Computed values

| Formula | Symmetry | Theory | Highest polar LO phonon frequency [cm⁻¹] |
|---|---|---|---|
| Na$_2$PdF$_4$ | P2$_1$/c, no. 14 | r²SCAN | 575 |
| Sc$_6$SeO$_{12}$ | R$\bar{3}$, no. 148 | r²SCAN | 747 |
| SnV$_4$O$_{12}$ | C2, no. 5 | r²SCAN | 1075 |
| La$_2$Te$_4$O$_{11}$ | C2/c, no. 15 | r²SCAN | 813 |